DFT results

- AgF₆RhZn in P-31c, hole transport: r2SCAN with spin–orbit coupling (remark: The holes are so heavy that they may hop rather than move in bands, which the calculation assumes) Seebeck coefficient at 600 K and a carrier concentration of 1e+18 cm⁻³ 812 μV K⁻¹, Seebeck coefficient at 600 K and a carrier concentration of 1e+19 cm⁻³ 613 μV K⁻¹, Seebeck coefficient at 600 K and a carrier concentration of 1e+20 cm⁻³ 415 μV K⁻¹, Seebeck coefficient at 600 K and a carrier concentration of 1e+21 cm⁻³ 219 μV K⁻¹
- Rb4P2Se9 in C2/c: r2SCAN with spin–orbit coupling r²SCAN bandgap including SOC 1.77 eV
- Bi₂O₅Pd in Pnma: r²SCAN mean net atomic charge of Bi from Bader analysis 1.91 e, mean net atomic charge of Pd from Bader analysis 1.53 e, mean net atomic charge of O from Bader analysis -1.07 e
- AlFeLa₂O₆ in I4/m, +3% (001) biaxial strain: PBEsol+U (remark: not the ground state) net magnetization 0.50 μB per atom
- Zn4InGaO7 in P63/mmc: r²SCAN C11 239 GPa, C12 139 GPa, C13 115 GPa, C33 263 GPa, C44 47.2 GPa
- BaGaO₇YZn₃ in P6₃mc, hole transport: HSE06 with spin–orbit coupling Seebeck coefficient at 300 K and a carrier concentration of 1e+18 cm⁻³ 746 μV K⁻¹, Seebeck coefficient at 300 K and a carrier concentration of 1e+19 cm⁻³ 547 μV K⁻¹, Seebeck coefficient at 300 K and a carrier concentration of 1e+20 cm⁻³ 349 μV K⁻¹, Seebeck coefficient at 300 K and a carrier concentration of 1e+21 cm⁻³ 150 μV K⁻¹
- FeCo6 in R-3: r²SCAN magnetic moment on the iron atom 2.91 μB, magnetic moment on the cobalt atom 2.05 μB
- Hf₃PdRu₂ in P4/mmm: PBEsol second-order elastic constant C33 230.5 GPa, second-order elastic constant C44 73.95 GPa, Hill-averaged Poisson ratio 0.340, longitudinal sound speed in the polycrystalline material 4.527 km s⁻¹, shear sound speed (polycrystalline) 2.228 km s⁻¹, Debye temperature derived from elastic moduli 289.9 K
- KNa2YCl6 in R3: HSE06+BSE binding energy of the lowest zero-momentum exciton 2.112 eV, E_opt (first bright exciton) 5.140 eV, index of refraction n at a wavelength of 589 nm accounting for electron-hole attraction 1.759
- Al₇N₈Y in Cm, aluminum interstitial, under the most favorable growth conditions for the defect: r2SCAN with HSE06 band edges formation energy with the Fermi level at midgap 3.27 eV
- CeRh₃ in Pm-3m: PBE+D3 a 4.013 Å; vs expt.: a = 4.02 Å (Cu3Au type)
- Cu2In2Te3S in C2: r2SCAN with spin–orbit coupling (remark: The undoped crystal's own electrons and holes change the coefficient by 10 μV/K or more up to 10¹⁸ per cm³ at 600 K and up to 10¹⁹ at 900 K, and the second set's often at heavier doping and lower temperature too. Those values, of which some even have their sign reversed, hang on the gap, and on giving electrons and holes the same relaxation time. r2SCAN usually makes a gap too narrow. HSE06 gives these bands a gap of 0.85 eV) Seebeck coefficient α at 300 K without doping -430 μV K⁻¹, Seebeck coefficient α at 600 K without doping -215 μV K⁻¹, Seebeck coefficient α at 900 K without doping -154 μV K⁻¹
- CaNNi₂Si₂ in I4/mmm: MACE-MPA-0 (machine-learned potential) arithmetic mean of the Voigt and Reuss shear moduli 33.12 GPa, E_VRH 87.96 GPa, second-order elastic constant C11 94.82 GPa, second-order elastic constant C12 57.09 GPa, second-order elastic constant C13 85.19 GPa, second-order elastic constant C33 211.6 GPa
- Ga₂Ru in Fddd: PET-OMAD-S (machine-learned potential) (remark: without LO-TO splitting) highest-frequency Γ mode without LO–TO splitting 280 cm^-1
- Sr₂B₅O₉(OH)·H₂O in P1: r²SCAN energy spacing of the two uppermost valence bands 0.04 eV
- α-quartz O₂Si in P3₂21, complex of a sodium interstitial and carbon at the silicon position: r²SCAN (remark: the host may rearrange around C_Si–Na_i(-1); C_Si–Na_i can rearrange into a lower defect) (-/0) level relative to the valence band maximum 5.17 eV
- NbSe₃Sr in Pnma: r2SCAN+rVV10 formation energy per atom -1.41 eV atom⁻¹
- Fe₂KS₃ in Cmcm: r²SCAN c_v at 298 K 0.549 J/g·K
- Mn₂NbO₂₄P₆V₃ in P1: r2SCAN+U ΔE_hull 15 meV/atom, mass per unit volume 3.40 g/cm3
- In4Ga2Te3Se3 in Cm: PET-OMat-S+D3(BJ) (machine-learned potential) frequency of the lowest Γ-point optical mode (negative values denote imaginary frequencies) 33.22 cm^-1
- BaMgBe2(BO3)2F2 in P-3c1: r²SCAN mean Ba Bader volume 21.8 Å^3, mean Mg Bader volume 4.7 Å^3, mean Be Bader volume 1.4 Å^3, mean B Bader volume 1.5 Å^3, mean O Bader volume 13.8 Å^3, mean F Bader volume 12.6 Å^3
- La₈NiRh₅ in I-4: r²SCAN Rh 4d electron count per atom (filled states) 8.4, occupied Rh 4d band centre relative to E_F -2.34 eV
- SrRh1.5Ir0.5 in Fd-3m, random alloy: r²SCAN volume 19.0 A^3/atom
- Fe₂MgNi₃Sb₃ in I-4m2: r2SCAN+DMFT at 600 K with a fixed double counting, paramagnetic charge gap of the paramagnetic DMFT solution 0.0 eV, maximum root-mean-square z component of the instantaneous local moment in DMFT 2.82 μB, largest long-lived local moment along one axis in paramagnetic DMFT 2.64 μB
- Cu2Mg5Cd3Cl18 in P321, temperature: 300: PET-OMAD, anharmonic (SCPH), static frequency at 300 K, on a structure that the potential relaxed and DFT didn't lowest static optical phonon frequency at Γ (SCPH, ML potential, 300 K) -264 cm^-1
- Al₂CoO₈Te in Cmmm: r2SCAN+U abs(m_spin) on Co (SOC) 0.70 μB
- Ba4Fe4O11 in Cmmm: r²SCAN (remark: with most of the surface rearranged) surface energy weighted by Wulff facet area fractions 0.87 J m⁻², Wulff shape flatness 1.04, elongation of the Wulff shape 1.047, formation energy ΔE_f for a 5 nm crystallite -2.187 eV atom⁻¹
- Sc3ZrN3 in I-43m: r²SCAN (remark: metallic, and in good metals electrons carry most of the heat) ratio of bulk modulus to shear modulus 1.44, longitudinal elastic wave velocity (v_l) 8.17 km s⁻¹, transverse speed of sound 4.91 km s⁻¹, average sound velocity 5.43 km s⁻¹, T_D 681 K, lower limit of lattice thermal conductivity 1.8 W m-1 K-1
- NbO₆SnTa in Cm: r2SCAN shifted to the HSE06 gap static refractive index n(0) 2.17, high-frequency relative permittivity 4.70, index of refraction n for 589 nm light 2.25, long-wavelength Δn 0.187, optical birefringence at 589 nm 0.221, ν_d 18
- CaO₆PtSr₂ in P2₁/c, T/K = 600: r²SCAN lattice thermal conductivity along the a axis 1.3 W m-1 K-1, κ_L,b 1.4 W m-1 K-1, phonon thermal conductivity parallel to c 1.5 W m-1 K-1
- Ni₂O₁₂RuW₃ in Cmm2: r²SCAN formation energy per atom -1.82 eV atom⁻¹
- P₄SiSnZn₂ in I-4, zinc vacancy, on the 2c site with fractional coordinates (0, 0.5, 0.25): DD-RSH-CAM (remark: further charges may be stable) (-/2+) level relative to the valence band maximum 0.56 eV, (-/2+) level's depth below the conduction band minimum 1.48 eV, (2-/-) level relative to the valence band maximum 0.73 eV, (2-/-) level's depth below the conduction band minimum 1.30 eV